DFT results

| formula | space group | theory | formation energy [eV/atom] |
|---|---|---|---|
| Pd2CuAl3 | P-3m1 | HSE06 | -0.80 |
| EuY2S3 | No. 164 | r2SCAN | -2.34 |